Q: What does r2SCAN+rVV10 shifted to the HSE06 gap give for Cs3Ca2CuCl9 (space group C2/m)?
A: The calculated blueshift of the absorption onset from the bandgap is 0.19 eV, the lowest photon energy with direct absorption coefficient α_dir ≥ 10 μm⁻¹ is 3.75 eV, the α_dir(589 nm) is 0.00 per μm and the ideal PCE at 0.5 μm absorber thickness (direct transitions only) is 3.2 %.

Q: What does SG4 give for LuScMn4C4 (space group F222) (remark: doubtful: the cell and its end members may not have kept one structure)?
A: The excess enthalpy over a mechanical mixture of Fddd ScMn2C2 and Fddd LuMn2C2 is 2.417 meV/atom.

Task: estimate the r2SCAN+rVV10 result for AlAs.
Answer: mass per unit volume 3.72 g/cm³, E_hull (compound itself excluded from the hull) -608 meV/atom and energy of cohesion 4.01 eV atom⁻¹
When AlAs (F-43m) is measured, the density is 3.76 g/cm³ (zincblende) and the cohesive energy is 3.78 eV per atom (bulk 3D crystal).

Q: What does MACE-MPA-0 (machine-learned potential) give for NdSb2O4Cl (space group P4/mmm)?
A: The C44 is 2.26 GPa, the ν_VRH is 0.381, the polycrystalline P-wave velocity is 4.108 km/s, the v_t (polycrystal) is 1.804 km/s and the Θ_D (elastic) is 238.1 K.

Q: What does r2SCAN+rVV10 with HSE06 band edges give for S on the O site in C17H17NO4Zn (space group C2) (site 4c at 0.21 0.33 0.33, in equilibrium with the phases into which the crystal would decompose)?
A: The defect formation energy of the +1 charge state for E_F at the valence band edge is 1.79 eV, the defect formation energy of the 0 charge state for E_F at the valence band edge is 1.38 eV and the defect formation energy of the -1 charge state for E_F at the valence band edge is 6.83 eV.

Task: estimate the DFT-r2SCAN result for alpha-Ti (space group P63/mmc) (-1.2% biaxial strain in the (10-10) plane).
Answer: lowest zone-center optical phonon frequency (negative if imaginary) 145.9 cm-1

Q: What does DFT-r2SCAN give for TiTaZn4 (space group F-43m)?
A: The ε′(633 nm) is -0.62 and the imaginary relative permittivity (2nk) at 633 nm is 19.

Task: estimate the DFT-r2SCAN result for Zr4Ni2O (space group Fd-3m).
Answer: heat of formation -1.09 eV atom⁻¹

Task: estimate the DFT-PBEsol result for Fe7Ir (space group I4/mmm).
Answer: net spin moment 2.17 Bohr magnetons per atom

Q: What does DFT-r2SCAN give for beta-LaSc3(BO3)4 (at 300 K)?
A: The median free path of the heat carriers is 5.3 nm, the median velocity of the phonons responsible for heat conduction is 2.7 km/s and the median lifetime of heat-carrying phonons is 2.0 ps.

Task: estimate the DFT-r2SCAN result for YNi3As2 (space group P-3m1).
Answer: worst-axis ρ_0λ 15.0 ×10⁻¹⁶ Ω m²

Task: estimate the DFT-r2SCAN result for KAmHfZrO6 (space group Cm).
Answer: Hf quadrupolar coupling constant C_Q (absolute value) 869 MHz, highest zero-field quadrupole resonance frequency of the Hf nuclei 182 MHz, electric field gradient (EFG) V_zz at zirconium nuclei -5.48 ×10²¹ V/m², asymmetry parameter of the electric field gradient at Zr 0.68, Zr quadrupolar coupling constant C_Q (absolute value) 23.3 MHz and highest zero-field quadrupole resonance frequency of the Zr nuclei 6.51 MHz

Q: What does r2SCAN+rVV10 give for SnTeI6 (space group C2/m)?
A: The electric field gradient (EFG) V_zz at tin nuclei is -15.6 ×10²¹ V/m², the asymmetry parameter of the electric field gradient at Sn is 0.07, the electric field gradient (EFG) V_zz at tellurium nuclei is -67.4 ×10²¹ V/m² and the asymmetry parameter of the electric field gradient at Te is 0.05.

Q: What does r2SCAN+rVV10 give for c-BN (110) with a cubic ScAl3 (110) overlayer (remark: this method failed a lab check: work of separation)?
A: The interface separation energy is 1.34 J/m².

Task: estimate the r2SCAN+rVV10 result for SeBr2 (space group Fd-3m).
Answer: interband absorption edge 1.00 eV, percentage of solar radiation absorbed by an opaque slab 68 %, luminous transmittance of a 10 nm thick film 55 % and ⟨ε_2^inter⟩ (800–2500 nm) 3.1

Q: What does r2SCAN+rVV10 give for Tl3UGe2Te6 (space group C2/m)?
A: The m*_h,b is 0.82 m_e, the effective hole mass 18° away from the [101] direction is 0.97 m_e and the effective hole mass 13° away from the [10−1] direction is 1.2 m_e.